Calculated properties

formula	space group	theory	remark	result
U2N2Te	I4/mmm	GGA-PBEsol	-	volume of the conventional unit cell (10 atoms) 181.3 Å³
Ag8GeS6	Pna21	rVV10	it relaxed far from the starting structure	volume of the conventional unit cell (Z = 4) 1251 Å³
Rb2Cu2PaSe4	C2/m, #12	r2SCAN+rVV10	-	volume of the conventional unit cell 470.3 Å³; number of atoms in the cell 18; volume per atom 26.13 Å³
YHf2Rh3	P4/mmm, #123	SCAN	-	volume of the conventional unit cell 107.5 Å³; number of formula units Z 1
MgHgZnS3	P3m1	SevenNet-l3i5 (machine-learned potential)	-	volume of the conventional unit cell 112.8 Å³; number of atoms in the cell 6
TiSiO4	I4_1md, #109	HSE	-	volume of the conventional unit cell (Z = 4) 216.2 Å³; volume per atom 9.010 Å³
CoAl2	I4/mmm, #139	r²SCAN	-	volume of the conventional unit cell 75.19 Å³; number of atoms in the cell 6; volume per atom 12.53 Å³
orthorhombic BaCl2	Pnma	GGA-PBE	-	volume of the conventional unit cell (Z = 4) 365.2 Å³
Fe3Rh2Ir3	Pmmm, #47	r²SCAN	-	volume of the conventional unit cell 107.3 Å³; number of formula units Z 1; volume per atom 13.41 Å³
TaRu3	I4/mmm	SCAN+rVV10	-	volume of the conventional unit cell 114.6 Å³; number of formula units Z 2; volume per atom 14.32 Å³
D022 NbAl3	-	revTPSS	-	volume of the conventional unit cell (8 atoms) 125.6 Å³; volume per atom 15.71 Å³
In3P2Sb	P3m1	PET-OMat-S (machine-learned potential)	-	volume of the conventional unit cell 177.7 Å³; number of formula units Z 1; volume per atom 29.62 Å³
Y2Ge3	Immm	r²SCAN	-	volume of the conventional unit cell (Z = 2) 218.0 Å³; volume per atom 21.80 Å³
Yb2Te5O13	P-1, #2	r2SCAN+rVV10	-	volume of the conventional unit cell 590.0 Å³; number of formula units Z 2
Pd4CuGaAs	P4/mmm	HISS+SOC	-	volume of the conventional unit cell (7 atoms) 104.7 Å³; volume per atom 14.95 Å³
GeI2	P-3m1	r2SCAN+rVV10	-	volume of the conventional unit cell (9 atoms) 321.7 Å³